We ran r²SCAN+U on YFeCrO5 in P21/c and found that its energy above hull (E$_{hull}$) is 10 meV/atom and its density is 5.15 g/cc. When Y$_2$At$_3$ in #12 is calculated with r²SCAN+rVV10, the energy above hull (E$_{hull}$) is 18 meV/atom, the density is 6.51 g/cc and the formation energy E$_f$ calculated with spin–orbit coupling (SOC) is -0.954 eV/atom. We ran r2SCAN on Gd$_4$NS$_3$Cl$_3$ in #186 and found that its energy above hull (E$_{hull}$) is 0.0 meV/atom, its cohesive energy E$_c$ is 5.45 eV/atom and its density is 5.80 g/cc. When pyroxene-type GaBiO$_3$ is calculated with r2SCAN, the energy above hull (E$_{hull}$) is 16 meV/atom, the cohesive energy E$_c$ is 4.41 eV/atom, the density is 7.79 g/cc and the formation energy E$_f$ calculated with spin–orbit coupling (SOC) is -1.593 eV/atom. When InAlVF6 in P312 is calculated with r²SCAN+U, the energy above hull (E$_{hull}$) is 60 meV/atom and the density is 3.59 g/cc. We ran r²SCAN+rVV10 on NbKCsSeS$_2$ in #2 and found that its energy above hull (E$_{hull}$) is 49 meV/atom, its cohesive energy E$_c$ is 4.28 eV/atom and its density is 3.42 g/cc. When Fr$_2$Te$_5$ in #12 is calculated with r²SCAN+rVV10, the energy above hull (E$_{hull}$) is 0.0 meV/atom, the density is 5.95 g/cc and the formation energy E$_f$ calculated with spin–orbit coupling (SOC) is -0.646 eV/atom. We ran r²SCAN+U on NpCoMg$_2$O$_6$ in #146 and found that its energy above hull (E$_{hull}$) is 60 meV/atom and its density is 6.41 g/cc. We ran r²SCAN+rVV10 on Ce$_2$K$_2$Se$_5$ in #64 and found that its energy above hull (E$_{hull}$) is 55 meV/atom, its cohesive energy E$_c$ is 4.43 eV/atom and its density is 4.94 g/cc. When LiIrAg2H6 in P-3m1 is calculated with r2SCAN, the energy above hull (E$_{hull}$) is 74 meV/atom, the cohesive energy E$_c$ is 2.95 eV/atom, the density is 5.72 g/cc and the formation energy E$_f$ calculated with spin–orbit coupling (SOC) is -0.104 eV/atom. When Zr$_4$NdPr$_3$O$_{14}$ in #166 is calculated with r2SCAN (remark: 4f levels left out), the energy above hull (E$_{hull}$) is 0.0 meV/atom and the density is 6.18 g/cc. We ran r2SCAN on CdB$_2$O$_6$H$_4$ in #15 and found that its energy above hull (E$_{hull}$) is 4 meV/atom, its cohesive energy E$_c$ is 4.77 eV/atom and its density is 3.83 g/cc. When InLaBa$_3$Se$_6$ in #167 is calculated with r²SCAN+rVV10, the energy above hull (E$_{hull}$) is 0.0 meV/atom, the cohesive energy E$_c$ is 4.75 eV/atom and the density is 5.64 g/cc. When C$_8$H$_{12}$N$_2$O$_3$ in #4 is calculated with r²SCAN+rVV10, the energy above hull (E$_{hull}$) is 180 meV/atom, the cohesive energy E$_c$ is 4.64 eV/atom and the density is 1.62 g/cc. We ran r2SCAN on Na$_8$GeO$_6$ in #185 and found that its energy above hull (E$_{hull}$) is 26 meV/atom, its cohesive energy E$_c$ is 3.61 eV/atom and its density is 2.76 g/cc. We ran r2SCAN on MoYB$_4$ in #55 and found that its energy above hull (E$_{hull}$) is 0.0 meV/atom, its cohesive energy E$_c$ is 6.43 eV/atom and its density is 5.96 g/cc. When Cr$_2$RbCl$_6$ in #162 is calculated with r²SCAN+U+rVV10, the energy above hull (E$_{hull}$) is 52 meV/atom and the density is 2.68 g/cc. When CrTlCs$_2$Br$_6$ in #225 is calculated with r²SCAN+U+rVV10, the energy above hull (E$_{hull}$) is 21 meV/atom, the density is 4.76 g/cc and the formation energy E$_f$ calculated with spin–orbit coupling (SOC) is -1.420 eV/atom. We ran r2SCAN on strontium sulfoapatite (Sr$_{10}$P$_6$O$_{24}$S) and found that its energy above hull (E$_{hull}$) is 0.0 meV/atom, its cohesive energy E$_c$ is 5.80 eV/atom and its density is 4.07 g/cc. We ran r2SCAN on SnHf$_2$F$_{11}$ in #72 and found that its energy above hull (E$_{hull}$) is 112 meV/atom, its cohesive energy E$_c$ is 5.38 eV/atom, its density is 5.73 g/cc and its formation energy E$_f$ calculated with spin–orbit coupling (SOC) is -3.538 eV/atom. We ran r2SCAN on NaOsP$_2$O$_8$ in #12 and found that its energy above hull (E$_{hull}$) is 35 meV/atom, its cohesive energy E$_c$ is 5.18 eV/atom, its density is 4.39 g/cc and its formation energy E$_f$ calculated with spin–orbit coupling (SOC) is -1.960 eV/atom. When CeK$_2$Si$_3$O$_9$ in #176 is calculated with r2SCAN, the energy above hull (E$_{hull}$) is 0.0 meV/atom, the cohesive energy E$_c$ is 6.03 eV/atom and the density is 3.25 g/cc. We ran r²SCAN+rVV10 on PuCuBaSe$_3$ in #63 and found that its energy above hull (E$_{hull}$) is 0.0 meV/atom, its cohesive energy E$_c$ is 4.75 eV/atom, its density is 7.18 g/cc and its formation energy E$_f$ calculated with spin–orbit coupling (SOC) is -1.702 eV/atom. When Sn$_2$InBiSe$_5$ in #36 is calculated with r²SCAN+rVV10, the energy above hull (E$_{hull}$) is 29 meV/atom, the cohesive energy E$_c$ is 3.34 eV/atom, the density is 6.32 g/cc and the formation energy E$_f$ calculated with spin–orbit coupling (SOC) is -0.457 eV/atom. When NiMg$_{14}$CuO$_{16}$ in #123 is calculated with r²SCAN+U, the energy above hull (E$_{hull}$) is 17 meV/atom and the density is 4.01 g/cc. We ran r²SCAN+rVV10 on YLaH$_2$Cl$_4$ in #187 and found that its energy above hull (E$_{hull}$) is 44 meV/atom, its cohesive energy E$_c$ is 4.43 eV/atom and its density is 3.66 g/cc. When Cu$_3$Rb$_2$CsAs$_2$ in #166 is calculated with r²SCAN+rVV10, the energy above hull (E$_{hull}$) is 0.0 meV/atom, the cohesive energy E$_c$ is 2.99 eV/atom and the density is 4.94 g/cc. We ran r²SCAN+rVV10 on SnBiAgSe$_3$ in #11 and found that its energy above hull (E$_{hull}$) is 74 meV/atom, its cohesive energy E$_c$ is 3.19 eV/atom, its density is 7.11 g/cc and its formation energy E$_f$ calculated with spin–orbit coupling (SOC) is -0.261 eV/atom. We ran r²SCAN+U on MoCuO$_3$F$_2$ in #11 and found that its energy above hull (E$_{hull}$) is 0.0 meV/atom and its density is 4.60 g/cc. We ran r²SCAN+rVV10 on C14H12MnN2O6 in P21/c and found that its energy above hull (E$_{hull}$) is 212 meV/atom, its cohesive energy E$_c$ is 5.16 eV/atom and its density is 1.72 g/cc. When Cr$_4$OF$_{11}$ in #1 is calculated with r²SCAN+U, the energy above hull (E$_{hull}$) is 61 meV/atom and the density is 3.92 g/cc. We ran r2SCAN on GdCmV$_2$O$_8$ in #119 and found that its energy above hull (E$_{hull}$) is 1 meV/atom, its cohesive energy E$_c$ is 6.53 eV/atom, its density is 6.27 g/cc, its M$_{tot}$ is 0.00 μB per formula unit and its formation energy E$_f$ calculated with spin–orbit coupling (SOC) is -3.204 eV/atom.